Crystal & Symmetry & Functional & Site magnetic moment (max.) [μB] & μ_0M_s [T] & Energy change from FM to the most stable non-FM ordering [meV per magnetic atom] \\
\hline
CaCrTeO₆ & C2 & r2SCAN+U+rVV10 & 1.67 & 0.00 & -1 \\